Computed values

r2SCAN run on filled skutterudite Fe4UP12(310) surface, top layer P, then 2 P and 2 P, from the bulk band edges finished: surface ionization energy = 4.86 eV
a dielectric-dependent hybrid+SOC run on β-(AlxIn1−x)2O3 (x = 0.75)/β-AlxIn1−xGaO3 (x = 0.75) interface grown on β-Ga2O3(010) finished: electron barrier from the first layer into the second = -0.275 eV, calculated first layer's gap = 6.079 eV, calculated second layer's gap = 5.541 eV
r2SCAN run on CuAuF4 (P-1), (011) surface, ending in half a plane of Cu over F finished: moment within spheres of topmost atoms (Cu) = 0.73 μB, moment within spheres of topmost atoms (Au) = 0.01 μB
LAK run on KHfO3 (C2/c) finished: calculated smallest direct gap = 4.039 eV
r2SCAN run on Ga4CdAs4S (#160), at 300 K finished: lattice thermal conductivity (a) = 19 W/(m K), lattice thermal conductivity (b) = 19 W/(m K), lattice thermal conductivity (c) = 9.5 W/(m K)
r2SCAN run on ZnMg2AsN (#123) finished: elastic constant (C11) = 176 GPa, elastic constant (C12) = 50.5 GPa, elastic constant (C13) = 68.5 GPa, elastic constant (C33) = 196 GPa, elastic constant (C44) = 71.7 GPa, elastic constant (C66) = 76.9 GPa
r2SCAN+rVV10 run on Ba2BiFeS5 (Pnma) finished: distance to the next valence band of its spin = 0.00 eV
r2SCAN+rVV10 run on Cu2MnTe3 (P21/m) finished: net magnetic moment = 0.59 μB per atom
PBEsol run on YbFCl (#129), at 3 GPa finished: onset of strong absorption (10 per μm) = 7.131 eV, reflectance at 589 nm = 9.997 %, refractive index at 589 nm = 1.925, extinction coefficient at 589 nm = 0.000, refractive index at 193 nm = 2.347, extinction coefficient at 193 nm = 0.013
r2SCAN run on calcium nickel iridium antimonide (Ca2NiIrSb2) (#72) finished: field gradient Vzz (Ca) = -1.38 ×10²¹ V/m², field gradient's asymmetry (Ca) = 0.36, quadrupole coupling size (Ca) = 1.36 MHz, highest NQR line (Ca) = 0.288 MHz, field gradient Vzz (Ni) = 4.00 ×10²¹ V/m², field gradient's asymmetry (Ni) = 0.44
PBEsol run on Ga2PN (#123), +1.2% biaxial strain in the (001) plane (remark: without LO-TO splitting) finished: highest zone-center phonon frequency = 406 cm⁻¹
r2SCAN run on Sc-Hf-Co compound ScHf3Co4 (#47) (remark: metallic, and in good metals electrons carry most of the heat) finished: bulk over shear modulus = 1.73, longitudinal sound speed = 4.85 km/s, transverse sound speed = 2.77 km/s, mean sound speed = 3.08 km/s, Debye temperature = 365 K, minimum lattice thermal conductivity = 0.92 W/(m K)
r2SCAN with HSE06 band edges run on Sc2Sb on 3C-SiC(001) (remark: this method failed its lab check) finished: electron barrier = 0.16 eV, hole barrier = 2.06 eV
r2SCAN+rVV10 run on Pm-3m NdZn(110) on Fd-3m La2Zr2O7(110) (remark: this method failed a lab check: work of separation) finished: work of separation = 1.12 J/m²
r2SCAN+rVV10 run on C2/m Al2O3(100) on F-43m InSb(100) finished: work of separation = 0.32 J/m², shortest distance across = 2.57 Å, interface dipole = -0.76 eV
r2SCAN+rVV10 and r2SCAN run on CuC2N3 (#63) finished: electron Frohlich coupling = 0.965, electron polaron binding = 29 meV, electron polaron mass = 0.44 m_e
r2SCAN run on Ti-V-Ni compound Ti3VNi12 (#123) finished: states at the Fermi level per eV per atom of its element (Ti 3d) = 0.14, states at the Fermi level per eV per atom of its element (V 3d) = 1.54, states at the Fermi level per eV per atom of its element (Ni 3d) = 0.14
r2SCAN run on KBrF4 (#140) finished: highest phonon frequency = 581 cm-1, highest longitudinal phonon frequency at gamma = 581 cm-1, mean phonon frequency = 217 cm-1, Debye temperature of the mean phonon frequency = 417 K, widest phonon gap = 84 cm-1, zero point energy = 40.4 meV/atom
Eliashberg theory (on r2SCAN's linear response, with PBEsol's spin-orbit correction) run on La5SnTe4 (I4/m) finished: Sommerfeld coefficient γ in r2SCAN, with any correction for spin-orbit coupling = 16.17 mJ/(mol K²), superconducting temperature by anisotropic Eliashberg theory in r2SCAN, with any correction for spin-orbit coupling = 0.0 K, electron-phonon coupling λ = 0.29, superconducting temperature by isotropic Eliashberg theory = 0.0 K, product of λ and the phonons' mean square energy in r2SCAN, with any correction for spin-orbit coupling = 42 meV², logarithmic mean energy of the phonons that couple in r2SCAN, with any correction for spin-orbit coupling = 10.9 meV
r2SCAN+SOC run on potassium lithium beryllium hydride (KLiBeH4) (#11) finished: valence spin splitting = 0.00 meV, valence spin splitting coefficient α = 0.00 eV Å, conduction spin splitting = 0.00 meV, conduction spin splitting coefficient α = 0.00 eV Å
HSEsol run on lithium gadolinium oxide (LiGdO2) (#62), (100) slab, 11.3 Å film finished: calculated band gap = 4.66 eV
r2SCAN run on magnesium gallium fluoride (MgGa2F6) (#15) finished: quadrupole coupling size (Ga) = 42.4 MHz, highest NQR line (Ga) = 22.2 MHz
MEAM (force field) run on MnCoNi6 (Pmm2), +1.5% uniaxial strain along [001] finished: energy relative to the unstrained cell = 1.785 meV/atom, uniaxial stress, positive in tension = 3.387 GPa
r2SCAN+U run on lanthanum plutonium oxide (La2PuO6) (#71) finished: net magnetic moment = 0.22 μB per atom
r2SCAN+rVV10 run on Au2AgGeTe4 (#121) finished: interband ε2 (3 eV) = 9.0, interband ε2 (5 eV) = 7.5
r2SCAN+SOC run on silver gold sulfide (AgAu3S2) (#166) finished: undoped Seebeck coefficient with scattering by density of states (900 K) = -774 μV/K
r2SCAN run on Y-Pd-Zn compound Y3Pd2Zn (#123) finished: plasma frequency = 4.54 eV, rms Fermi velocity = 5.29 ×10⁵ m/s, resistivity times mean free path = 13.2 ×10⁻¹⁶ Ω m², lowest plasma frequency = 3.22 eV, highest plasma frequency = 5.07 eV, resistivity times mean free path along best axis = 10.7 ×10⁻¹⁶ Ω m²
HSE06 run on ordered In1.5Ga0.5O3 (#148) finished: calculated least direct gap = 3.08 eV, calculated band gap with spin-orbit coupling = 3.00 eV
ωB97X run on LaBaNO (#160), +1% biaxial strain in the (10-10) plane finished: calculated smallest direct gap = 6.703 eV
r2SCAN+SOC run on Cu2SiSe3 (Cmc21), holes (remark: The undoped crystal's own electrons and holes change the coefficient by 10 μV/K or more up to 10¹⁸ per cm³ at 900 K, and the second set's often at heavier doping and lower temperature too. Those values hang on the gap, and on giving electrons and holes the same relaxation time. r2SCAN usually makes a gap too narrow. HSE06 gives these bands a gap of 1.68 eV) finished: highest power factor over relaxation time (300 K) = 11 ×10¹⁰ W/(m K² s), highest power factor over relaxation time (600 K) = 31 ×10¹⁰ W/(m K² s), highest power factor over relaxation time (900 K) = 48 ×10¹⁰ W/(m K² s)
HSE06 run on hashemite (CrBaO4), (100) slab, 9.0 Å film finished: calculated smallest direct gap = 4.115 eV [lab value: bulk CrBaO4 (Pnma): band gap = 2.6 eV]
r2SCAN run on Ca-La-Ga compound Ca5LaGa6 (#65) finished: formation energy = -0.51 eV per atom